First-principles data

When CdCl6Cs2Mn (Fm-3m, No. 225) is calculated with r2SCAN+U+rVV10, the energy above hull is 2 meV/atom and the density is 3.92 g/cm³.
When AuBiEuSr (F-43m, No. 216) is calculated with r2SCAN+rVV10, the volume is 30 Å³ per atom.
When C2FeLu (Amm2, No. 38) is calculated with DFT-PBEsol, the bulk modulus is 185 GPa.
We ran r2SCAN+rVV10 on the Pm-3m Sr3BiN(110)/C2/c LuNbO4(010) interface and found that its work of separation is 0.54 J/m², its shortest distance across is 2.64 Å and its interface dipole is -1.97 eV.
When the (201) surface of CoFe5Ga2 (Pbam, No. 55) is calculated with DFT (r2SCAN), the work function is 4.8 eV.
We ran r2SCAN+U on O3-CrNaO2 (R-3m, No. 166) and found that its mean electron mass is 1.80 electron masses.
When In3S4 (P-43m, No. 215) is calculated with hybrid DFT (HSE06), the lowest optical phonon at the zone centre (negative if imaginary) is 63.25 cm⁻¹.
We ran DFT (r2SCAN) on F6LiRb2Yb (Fm-3m, No. 225) and found that its mean Bader charge (Rb) is 0.90 e, its mean Bader charge (Li) is 0.93 e, its mean Bader charge (Yb) is 2.28 e and its mean Bader charge (F) is -0.83 e.
When the (10-10) surface of Cd3SSeTe (P63mc, No. 186) (film thickness 3.8 Å) is calculated with DFT-PBEsol, the surface ionization energy is 5.2 eV.
When As2Ni4SbSr (P4/mmm, No. 123) is calculated with DFT (r2SCAN), the states at the Fermi level per eV per atom of its element (Sr 4d) is 0.28, the states at the Fermi level per eV per atom of its element (Ni 3d) is 0.83, the states at the Fermi level per eV per atom of its element (Sb 5s) is 0.067, the states at the Fermi level per eV per atom of its element (Sb 5p) is 0.38, the states at the Fermi level per eV per atom of its element (As 4s) is 0.023 and the states at the Fermi level per eV per atom of its element (As 4p) is 0.58.
When BrCl5Rb2Ru (I4mm, No. 107) is calculated with hybrid DFT (HSE06), the theoretical band gap is 1.7 eV.
When GeN2O8Sr (C2/m, No. 12) is calculated with DFT (r2SCAN), the volume is 11 Å³ per atom.
We ran DFT (r2SCAN) on Au2InY2 (P4/mbm, No. 127) and found that its plasma energy is 4.0 eV, its root mean square Fermi speed is 0.45 ×10⁶ m/s, its coupling weighted logarithmic mean phonon energy is 8.3 meV, its coupling weighted root mean square phonon energy is 12 meV, its lambda times mean square phonon energy is 77 meV² and its phonon energy below which half of lambda lies is 9.2 meV.
When SSe (C2, No. 5) is calculated with r2SCAN+rVV10, the nearest neighbours (S–S) is 2.13 Å and the nearest neighbours (Se–S) is 2.14 Å.
We ran hybrid DFT (HSE06) on the (11-20) surface of Ga4HgSb4Te (R3m, No. 160) (top layer Ga4HgSb4Te, then Ga4HgSb4Te, from the bulk band edges) and found that its surface electron affinity is 4.2 eV.
We ran r2SCAN with HSE06 band edges on Cd vacancy in Mg2CdO3 (P-3m1) and found that its zero phonon line (electron capture at charge -1) is 2.37 eV, its relaxation energy (electron capture at charge -1) is 0.96 eV, its mean phonon energy (electron capture at charge -1) is 57 meV, its lower bound on the Huang Rhys factor (electron capture at charge -1) is 16.8, its classical barrier to nonradiative capture (electron capture at charge -1) is 0.51 eV and its emission peak if radiative (electron capture at charge -1) is 1.41 eV.
We ran r2SCAN+U on CaMnO6SrTi (P4mm, No. 99) and found that its energy above hull is 42 meV/atom and its density is 4.84 g/cm³.
When Mg2Ti4CN (P-3m1) is calculated with DFT-PBEsol, the lowest optical phonon at the zone centre (negative if imaginary) is 54.48 cm⁻¹, the resistivity from phonons at 300 K (in the basal plane) is 22.44 μΩ cm, the resistivity from phonons at 300 K (along c) is 55.35 μΩ cm, the electron-phonon coupling constant λ is 0.302 and the electrons' mean free path at 300 K is 6.050 nm.
When Pt2PuSi2 (P4/nmm, No. 129) is calculated with DFT (r2SCAN), the resistivity times mean free path along worst axis is 42.9 ×10⁻¹⁶ Ω m².
When the (001) surface of AgF6MgNi (C2/c, No. 15) (top layer 3 F, then MgNi, from the bulk band edges) is calculated with r2SCAN+U, the surface electron affinity is 9.0 eV.
When Bi2Sb2SSeTe4 (Cm) is calculated with MACE-MPA-0+D3(BJ) (machine-learned potential) (remark: without LO-TO splitting), the top optical phonon is 211 cm⁻¹.
We ran DFT (r2SCAN) on Pd2Pt8Sb (C2/m) and found that its states at Fermi level with spin-orbit coupling is 1.10 per eV per atom.
When La2ZnRuO6 (R-3) is calculated with DFT (r2SCAN), the elastic constant (C11) is 274 GPa, the elastic constant (C12) is 151 GPa, the elastic constant (C13) is 118 GPa, the elastic constant (C33) is 244 GPa, the elastic constant (C44) is 53.0 GPa and the elastic constant (C14) is 3.9 GPa.
When Au2Bi2Sr3 (C2/m, No. 12) is calculated with r2SCAN+rVV10, the resistivity times mean free path along worst axis is 87.0 ×10⁻¹⁶ Ω m².
We ran HSE06+BSE on Cl2LiTl (Cmcm, No. 63) (ε_biax = +3% in the (010) plane) and found that its binding energy of the lowest direct exciton is 0.670 eV, its energy of the lowest bright exciton is 4.114 eV and its refractive index at 589 nm with excitons is 2.170.
When Ge on Zr's site in amorphous ZrO2 is calculated with hybrid DFT (HSE06) (remark: this method missed its lab check; a learned potential made the glass; only 3 of 6 sites gave a value), the standard deviation over sites of the vertical level above valence band (charge +1 to 0) is 0.02 eV.
When FeMnNb (Imma, No. 74) is calculated with MACE-MPA-0 (machine-learned potential) (remark: without LO-TO splitting), the top optical phonon is 281 cm⁻¹.
When ClK3Te (Pnma, No. 62) is calculated with r2SCAN+rVV10, the energy of formation is -1.6 eV per atom.
We ran PET-OMat-S (machine-learned potential) on CdMg2Se4Zn (P3m1, No. 156) and found that its elastic constant C44 is 15.04 GPa, its Poisson's ratio (Hill average) is 0.335, its longitudinal speed of sound in a polycrystal is 4.078 km/s, its transverse speed of sound in a polycrystal is 2.034 km/s and its elastic Debye temperature is 226.8 K.
We ran DFT (LDA) on the (100) surface of SrCoSi (P4/nmm) (3.9 Å film) and found that its work function is 4.0 eV.
When the P-62m TaN(11-20)/Pm-3m ScPt3(100) interface is calculated with r2SCAN+rVV10, the shortest distance across is 2.08 Å.
We ran DFT (r2SCAN) on BaBi2Ca2O7 (I4/mmm, No. 139) and found that its permittivity at 633 nm (ε1) is 2.7 and its permittivity at 633 nm (ε2) is 0.65.